When ScTaN<sub>2</sub> (R3m, No. 160) is calculated with r²SCAN, the Im ε<sub>inter</sub> at ħω = 3 eV is 12 and the Im ε<sub>inter</sub> at ħω = 5 eV is 8.5.